Compound, Symmetry, Case, Theory, Result
orthorhombic TiSnS4, "P222_1, #17", "m/n superlattice, m = 2, n = 2", DFT (r2SCAN), ΔHf -0.84 eV atom⁻¹
hexagonal Ag3Zn, "P6_3/mmc, #194", -, DFT (r2SCAN), interband contribution to ε2 at 3 eV 2.8; interband contribution to ε2 at 5 eV 4.1